r²SCAN predicts that monoclinic MoP2O6 [No. 11] has a cell volume V of 514.8 Å³, a number of atoms in the cell of 36 and a volume per atom of 14.30 Å³.

r²SCAN predicts that tetragonal Sr2HfNbO6 [No. 123] has a cell volume (Z = 1) of 135.7 Å³.

LDA gives orthorhombic IrBi3 [No. 62] a unit-cell volume of 420.8 Å³, a number of formula units Z of 4 and a volume per atom of 26.30 Å³.

r²SCAN gives orthorhombic Sr3Pd [No. 62] a volume of the unit cell (16 atoms) of 630.9 Å³ and a volume per atom of 39.43 Å³.

LDA gives orthorhombic barium stannate [No. 63] a unit cell volume (Z = 4) of 280.4 Å³.

r²SCAN gives LiEu2SbO6 [R3] a conventional cell volume (hexagonal axes, Z = 3) of 374.7 Å³ and a volume per atom of 12.49 Å³.

GGA-PBEsol gives rock-salt zirconium monoxide [No. 225] a conventional cell volume of 92.79 Å³ and a number of formula units Z of 4.

r²SCAN+U gives Ca3NiMnO6 [R-3c] a cell volume (hexagonal axes) of 757.0 Å³ and a number of atoms in the cell of 66.

r²SCAN+rVV10 predicts that tetragonal Cs3Mg2Br5Cl2 [No. 139] has a unit-cell volume of 781.4 Å³, a number of atoms in the cell of 24 and a volume per atom of 32.56 Å³.

r²SCAN predicts that orthorhombic tantalum(V) nitride [No. 63] has a unit-cell volume (32 atoms) of 409.3 Å³ and a volume per atom of 12.79 Å³.

PET-OMAD-S+D3(BJ) (machine-learned potential) predicts that monoclinic CaSb2O4 [No. 12] has a unit cell volume of 426.9 Å³ and a number of formula units Z of 4.

r²SCAN+U predicts that rhombohedral Al3MoO6 [No. 146] has a unit cell volume (hexagonal axes) of 282.3 Å³ and a number of atoms in the cell of 30.

GGA-PBE gives tetragonal Ca3Hg2 [No. 127] a unit-cell volume of 309.0 Å³, a number of atoms in the cell of 10 and a volume per atom of 30.90 Å³.

MACE-MPA-0 (machine-learned potential) predicts that monoclinic SnGe2Se3 [No. 12] has a unit cell volume of 581.3 Å³ and a number of atoms in the cell of 24.

r²SCAN predicts that orthorhombic OsBeSi [No. 43] has a cell volume of 272.2 Å³ and a number of atoms in the cell of 24.

r²SCAN predicts that CeNiBeP2 [I-4m2] has a unit-cell volume (Z = 2) of 153.0 Å³.

r²SCAN predicts that tetragonal NbBO4 [No. 82] has a unit cell volume of 212.5 Å³, a number of atoms in the cell of 12 and a volume per atom of 17.71 Å³.

GGA-PBE gives CaUAu4Ga4 [P4mm] a cell volume of 206.2 Å³ and a number of formula units Z of 1.

r²SCAN+rVV10 predicts that hexagonal boron nitride [No. 187] has a volume of the unit cell (4 atoms) of 35.23 Å³.

r²SCAN gives orthorhombic Sc6Pd5Ag [No. 71] a volume of the conventional unit cell (24 atoms) of 436.3 Å³ and a volume per atom of 18.18 Å³.

r²SCAN gives monoclinic CaCdVO3Te [No. 4] a unit cell volume of 1432 Å³, a number of formula units Z of 10 and a volume per atom of 20.45 Å³.

r²SCAN gives tetragonal TiNb4N10 [No. 123] a volume of the conventional unit cell of 177.0 Å³ and a number of formula units Z of 1.

r²SCAN+U predicts that monoclinic AgWF8 [No. 11] has a volume of the unit cell of 297.8 Å³ and a number of atoms in the cell of 20.

r²SCAN+rVV10 predicts that rhombohedral KPaS3 [No. 148] has a volume of the conventional unit cell (hexagonal axes) of 888.6 Å³, a number of formula units Z of 6 and a volume per atom of 29.62 Å³.

r²SCAN gives trigonal MgLaNi2P2 [No. 164] a unit cell volume of 96.05 Å³ and a number of atoms in the cell of 6.

r²SCAN predicts that orthorhombic ScAl2N3 [No. 31] has a unit cell volume of 779.0 Å³ and a number of formula units Z of 12.

SevenNet-l3i5 (machine-learned potential) gives tetragonal Hf8AlGa3 [No. 89] a conventional cell volume (12 atoms) of 239.5 Å³.

r²SCAN gives CsAlTi2O6 [R3m] a unit cell volume (hexagonal axes) of 838.2 Å³, a number of formula units Z of 6 and a volume per atom of 13.97 Å³.

r²SCAN predicts that orthorhombic BaMgH4 [No. 63] has a cell volume V (24 atoms) of 324.0 Å³.

revPBE+D3 gives cubic CeRh3 [No. 221] a cell volume V (4 atoms) of 63.64 Å³.

GGA-PBE predicts that orthorhombic YNi2Al5 [No. 71] has a conventional cell volume of 263.2 Å³ and a number of formula units Z of 2.

LDA predicts that monoclinic ZrGeSiS6 [No. 3] (remark: doubtful: it relaxed to a cell whose proportions differ from the given one's by over 8%) has a cell volume of 270.2 Å³ and a number of atoms in the cell of 9.